## Rb<sub>2</sub>KAsF<sub>6</sub> (space group #225)
r2SCAN results
electron density of states mass: 11 m_e
effective density of conduction states at 300 K: 9.6e+20 per cm³
distance to the next conduction band: 0.33 eV
hole mass: 3.3 m_e
hole density of states mass: 7.1 m_e
effective density of valence states at 300 K: 4.8e+20 per cm³

## ordered MgBr<sub>0.5</sub>Cl<sub>1.5</sub> (space group #166)
r2SCAN+rVV10 results
electron density of states mass: 0.36 m_e
effective density of conduction states at 300 K: 5.5e+18 per cm³
distance to the next conduction band: 0.59 eV
hole mass: 1.7 m_e
hole density of states mass: 3.0 m_e
effective density of valence states at 300 K: 1.3e+20 per cm³

## C8H12ClNO6 (space group P-1)
r2SCAN+rVV10 results
electron density of states mass: 17 m_e
effective density of conduction states at 300 K: 1.8e+21 per cm³
distance to the next conduction band: 0.00 eV
hole mass: 12 m_e
hole density of states mass: 9.8 m_e
effective density of valence states at 300 K: 7.7e+20 per cm³

## Cs<sub>2</sub>SiO<sub>2</sub>(OH)<sub>2</sub> (space group #2)
r2SCAN results
electron density of states mass: 0.44 m_e
effective density of conduction states at 300 K: 7.4e+18 per cm³
distance to the next conduction band: 0.90 eV
hole mass: 9.8 m_e
hole density of states mass: 11 m_e
effective density of valence states at 300 K: 9.5e+20 per cm³

## K3Pm2TmTe6 (space group C2/m)
r2SCAN+rVV10 results
electron density of states mass: 1.4 m_e
effective density of conduction states at 300 K: 4e+19 per cm³
distance to the next conduction band: 0.20 eV
hole mass: 0.53 m_e
hole density of states mass: 0.98 m_e
effective density of valence states at 300 K: 2.5e+19 per cm³

## LaScNpO<sub>6</sub> (space group #163)
r2SCAN results
electron density of states mass: 21 m_e
effective density of conduction states at 300 K: 2.4e+21 per cm³
distance to the next conduction band of its spin: 0.00 eV
distance to the conduction bottom of the other spin: 0.08 eV
hole density of states mass: 24 m_e
effective density of valence states at 300 K: 2.9e+21 per cm³

## ordered Mg<sub>0.125</sub>Zn<sub>0.875</sub>Se (space group #216)
r2SCAN results
electron density of states mass: 0.14 m_e
effective density of conduction states at 300 K: 1.3e+18 per cm³
distance to the next conduction band: 1.06 eV
hole mass: 0.71 m_e
hole density of states mass: 2.2 m_e
effective density of valence states at 300 K: 7.9e+19 per cm³

## rhombohedral RbK2In3F12 (space group R-3m)
r2SCAN results
electron density of states mass: 0.64 m_e
effective density of conduction states at 300 K: 1.3e+19 per cm³
distance to the next conduction band: 2.90 eV
hole mass: 20 m_e
hole density of states mass: 22 m_e
effective density of valence states at 300 K: 2.7e+21 per cm³

## La3MoO7 (space group Cmcm)
r2SCAN+U results
electron density of states mass: 1.2 m_e
effective density of conduction states at 300 K: 3.2e+19 per cm³
distance to the next conduction band of its spin: 0.22 eV
hole mass: 2.8 m_e
hole density of states mass: 4.0 m_e
effective density of valence states at 300 K: 2e+20 per cm³

## Na3Ba2B6O12F (space group P63/m)
r2SCAN results
electron density of states mass: 0.55 m_e
effective density of conduction states at 300 K: 1e+19 per cm³
distance to the next conduction band: 1.06 eV
hole mass: 2.7 m_e
hole density of states mass: 5.8 m_e
effective density of valence states at 300 K: 3.5e+20 per cm³

## C12H8Cl2CoN4S2 (space group P-1)
r2SCAN+rVV10 results
electron density of states mass: 6.2 m_e
effective density of conduction states at 300 K: 3.9e+20 per cm³
distance to the next conduction band of its spin: 0.52 eV
distance to the conduction bottom of the other spin: 0.83 eV
hole mass: 3.7 m_e
hole density of states mass: 5.4 m_e

## orthorhombic Rb<sub>2</sub>MoO<sub>4</sub> (space group #62)
r2SCAN results
electron density of states mass: 10 m_e
effective density of conduction states at 300 K: 8.3e+20 per cm³
distance to the next conduction band: 0.00 eV
hole mass: 10 m_e
hole density of states mass: 8.1 m_e
effective density of valence states at 300 K: 5.8e+20 per cm³

## Fr<sub>4</sub>ZnAs<sub>2</sub> (space group #166)
r2SCAN+rVV10 results
electron density of states mass: 0.22 m_e
effective density of conduction states at 300 K: 2.6e+18 per cm³
distance to the next conduction band: 1.49 eV
hole mass: 1.1 m_e
hole density of states mass: 2.3 m_e
effective density of valence states at 300 K: 8.5e+19 per cm³

## Bi<sub>4</sub>Cu<sub>3</sub>V<sub>2</sub>O<sub>14</sub> (space group #2)
r2SCAN results
electron density of states mass: 10 m_e
effective density of conduction states at 300 K: 8e+20 per cm³
distance to the next conduction band of its spin: 0.00 eV
hole mass: 12 m_e
hole density of states mass: 10 m_e
effective density of valence states at 300 K: 8.1e+20 per cm³

## C<sub>10</sub>H<sub>8</sub>F<sub>5</sub>O<sub>4</sub>Re (space group #2)
r2SCAN+rVV10 results
electron density of states mass: 14 m_e
effective density of conduction states at 300 K: 1.2e+21 per cm³
distance to the next conduction band: 0.08 eV
hole density of states mass: 20 m_e
effective density of valence states at 300 K: 2.2e+21 per cm³
distance to the next valence band: 0.00 eV

## Co<sub>6</sub>OF<sub>11</sub> (space group #38)
r2SCAN+U results
electron density of states mass: 9.6 m_e
effective density of conduction states at 300 K: 7.5e+20 per cm³
distance to the next conduction band of its spin: 0.56 eV
distance to the conduction bottom of the other spin: 2.34 eV
hole mass: 8.2 m_e
hole density of states mass: 6.9 m_e